Calculated properties

Nb-Au compound NbAu2 (P6/mmm) | AM05 | cell volume V: 50.22 Å³ | number of atoms in the cell: 3
B20 chromium monogermanide | SevenNet-l3i5 (machine-learned potential) | cell volume V: 108.8 Å³ | number of atoms in the cell: 8
strontium copper gold silicide Sr2CuAu4Si3 (P-4m2) | r2SCAN meta-GGA | cell volume V (10 atoms): 198.4 Å³
ThCr2Si2-type YIr2Si2 | DFT (PBEsol) | cell volume V: 161.8 Å³ | number of atoms in the cell: 10 | volume per atom: 16.18 Å³
ZnLa5S8 (I-4) | DFT (PBEsol) | cell volume V: 631.5 Å³ | number of formula units Z: 2
Ti-Mo compound TiMo5 (Cmmm) | EAM (force field) | cell volume V: 190.5 Å³ | number of atoms in the cell: 12
K2Mn(SO4)F3 (P2_1/c) | r2SCAN+U | cell volume V: 660.9 Å³ | number of atoms in the cell: 44
titanium tantalum silicide TiTaSi2 (R-3m) | DFT (PBEsol) | cell volume V (hexagonal axes, Z = 3): 194.9 Å³ | volume per atom: 16.24 Å³
Nd-Nb-Al compound NdNb2Al4 (I4/mmm) | DFT (PBEsol) (remark: doubtful) | cell volume V: 258.0 Å³ | number of atoms in the cell: 14 | volume per atom: 18.43 Å³
aluminum sulfide Al6S7 (P2_1/m) | DFT (PBEsol) | cell volume V (26 atoms): 462.9 Å³
indium tin carbide In2SnC (P6_3/mmc) | r2SCAN meta-GGA | cell volume V: 158.9 Å³ | number of formula units Z: 2
Mg4SiGe3N8 (P1) | PET-OMat-S (machine-learned potential) | cell volume V: 188.2 Å³ | number of atoms in the cell: 16
calcium magnesium arsenide CaMg2As2 (P-3m1) | HSE06 hybrid DFT | cell volume V (Z = 1): 116.9 Å³
C6N6O3 (P2_1/c) | rVV10 | cell volume V (60 atoms): 772.5 Å³ | volume per atom: 12.88 Å³
scandium uranium nitride ScU4N5 (R-3m) | r2SCAN meta-GGA | cell volume V (hexagonal axes): 424.2 Å³ | number of atoms in the cell: 30
Te2As2Se (R-3m) | PET-MAD-S 1.6+D3(BJ) (machine-learned potential) | cell volume V (hexagonal axes): 399.0 Å³ | number of formula units Z: 3
CdO (F-43m) | WC | cell volume V (Z = 4): 128.8 Å³ | volume per atom: 16.10 Å³
La-Ag-Zn compound LaAgZn2 (R3m) | r2SCAN meta-GGA | cell volume V (hexagonal axes): 262.9 Å³ | number of formula units Z: 3 | volume per atom: 21.91 Å³
Hf-Al compound HfAl (P4/mmm) | vdW-DF-cx | cell volume V: 36.55 Å³ | number of formula units Z: 1 | volume per atom: 18.27 Å³
lithium hexafluoroarsenate (R-3) | r2SCAN0 | cell volume V (hexagonal axes, Z = 3): 273.1 Å³ | volume per atom: 11.38 Å³
Li-Pd-Al compound Li2PdAl (F-43m) | rev-vdW-DF2 | cell volume V: 225.4 Å³ | number of atoms in the cell: 16
Co4ZnGaN2 (P-6m2) | r2SCAN meta-GGA | cell volume V (Z = 1): 80.31 Å³
Ti-Nb-W-Ag compound TiNbWAg (Pmmm) | TM | cell volume V (4 atoms): 66.35 Å³ | volume per atom: 16.59 Å³
strontium indium arsenide SrIn2As2 (P6_3/mmc) | r2SCAN meta-GGA | cell volume V: 285.3 Å³ | number of formula units Z: 2 | volume per atom: 28.53 Å³
hafnium nickel silicide Hf3Ni2Si (Cmcm) | r2SCAN meta-GGA | cell volume V (Z = 4): 397.4 Å³
vanadium diantimonide (I4/mcm) | r2SCAN meta-GGA | cell volume V: 256.7 Å³ | number of formula units Z: 4
InPS4 (I-4) | r2SCAN0 | cell volume V (Z = 2): 296.6 Å³ | volume per atom: 24.72 Å³
SnO2 (Fd-3m) | DFT (PBE) | cell volume V (24 atoms): 708.6 Å³
niobium vanadium silicide NbV4Si3 (I4/mcm) | DFT (PBEsol) | cell volume V (32 atoms): 427.9 Å³ | volume per atom: 13.37 Å³
MgSnN2 (Cm) | SevenNet-l3i5+D3(BJ) (machine-learned potential) | cell volume V: 223.8 Å³ | number of atoms in the cell: 16
cesium vanadium telluride Cs3VTe4 (I-43m) | HSE06 hybrid DFT | cell volume V (Z = 2): 776.0 Å³ | volume per atom: 48.50 Å³
strontium magnesium silicide SrMgSi (Pnma) | LAK | cell volume V: 303.6 Å³ | number of atoms in the cell: 12